Computed values

formula  symmetry  functional  result
LaRhBi$_2$  C2/c  r2SCAN+rVV10  unscreened free-carrier plasma energy ħω_p 3.25 eV; unscreened plasma energy (minimum over polarisation directions) 2.57 eV; first (lowest) plasmon energy 13.31 eV; solar absorptance at zero transmittance 46 %; visible light transmittance of a 10 nm film 26 %; energy width ΔE of the hyperbolic window 0.00 eV
Nb2Cr  I4/mmm  r2SCAN  unscreened free-carrier plasma energy ħω_p 6.43 eV; unscreened plasma energy (minimum over polarisation directions) 5.19 eV; first (lowest) plasmon energy 10.89 eV; −Re(ε)/Im(ε) at a wavelength of 633 nm 0.01; solar absorptance at zero transmittance 34 %; visible light transmittance of a 10 nm film 13 %
Sc$_2$HfCu  P4/mmm  r2SCAN  unscreened free-carrier plasma energy ħω_p 3.77 eV; unscreened plasma energy (minimum over polarisation directions) 2.99 eV; first (lowest) plasmon energy 14.39 eV; −Re(ε)/Im(ε) at a wavelength of 633 nm 0.38; solar absorptance at zero transmittance 40 %; visible light transmittance of a 10 nm film 35 %
BaAuZn  P6$_3$/mmc  r2SCAN  unscreened free-carrier plasma energy ħω_p 4.86 eV; unscreened plasma energy (minimum over polarisation directions) 4.23 eV; first (lowest) plasmon energy 3.85 eV; width of the transparent window on the high-energy side of the plasmon 0.00 eV; −Re(ε)/Im(ε) at a wavelength of 633 nm 0.56; solar absorptance at zero transmittance 35 %
BaCu2Si2  Cmcm  r2SCAN  unscreened free-carrier plasma energy ħω_p 4.24 eV; unscreened plasma energy (minimum over polarisation directions) 3.02 eV; first (lowest) plasmon energy 12.11 eV; −Re(ε)/Im(ε) at a wavelength of 633 nm 0.26; solar absorptance at zero transmittance 48 %; visible light transmittance of a 10 nm film 35 %
Ag6S2F  C2/m  r2SCAN  unscreened free-carrier plasma energy ħω_p 2.19 eV; unscreened plasma energy (minimum over polarisation directions) 0.95 eV; solar absorptance at zero transmittance 67 %; visible light transmittance of a 10 nm film 45 %; energy width ΔE of the hyperbolic window 0.38 eV; average imaginary part of the interband relative permittivity (800–2500 nm) 4.1
La$_8$Ga$_2$Sb  C2/m  r2SCAN  unscreened free-carrier plasma energy ħω_p 2.19 eV; unscreened plasma energy (minimum over polarisation directions) 1.95 eV; first (lowest) plasmon energy 10.37 eV; −Re(ε)/Im(ε) at a wavelength of 633 nm 0.34; solar absorptance at zero transmittance 37 %; visible light transmittance of a 10 nm film 21 %
Y8C3O2  C2/m  r2SCAN  unscreened free-carrier plasma energy ħω_p 2.60 eV; unscreened plasma energy (minimum over polarisation directions) 2.07 eV; first (lowest) plasmon energy 13.26 eV; solar absorptance at zero transmittance 62 %; visible light transmittance of a 10 nm film 45 %; energy width ΔE of the hyperbolic window 0.00 eV
Mg$_5$Pd$_4$Al$_4$  I4/m  r2SCAN  unscreened free-carrier plasma energy ħω_p 4.42 eV; unscreened plasma energy (minimum over polarisation directions) 3.74 eV; first (lowest) plasmon energy 13.95 eV; −Re(ε)/Im(ε) at a wavelength of 633 nm 0.81; solar absorptance at zero transmittance 26 %; visible light transmittance of a 10 nm film 22 %
YPt$_4$Zn$_8$  I4/mmm  r2SCAN  unscreened free-carrier plasma energy ħω_p 5.38 eV; unscreened plasma energy (minimum over polarisation directions) 4.38 eV; first (lowest) plasmon energy 13.67 eV; −Re(ε)/Im(ε) at a wavelength of 633 nm 1.1; solar absorptance at zero transmittance 31 %; visible light transmittance of a 10 nm film 44 %
Ca2NiAu3Al4  P-4m2  r2SCAN  unscreened free-carrier plasma energy ħω_p 4.84 eV; unscreened plasma energy (minimum over polarisation directions) 2.62 eV; first (lowest) plasmon energy 11.84 eV; −Re(ε)/Im(ε) at a wavelength of 633 nm 0.64; solar absorptance at zero transmittance 30 %; visible light transmittance of a 10 nm film 31 %
TaCoB$_3$  Cmcm  r2SCAN  unscreened free-carrier plasma energy ħω_p 4.06 eV; unscreened plasma energy (minimum over polarisation directions) 3.48 eV; solar absorptance at zero transmittance 42 %; visible light transmittance of a 10 nm film 19 %; average imaginary part of the interband relative permittivity (800–2500 nm) 37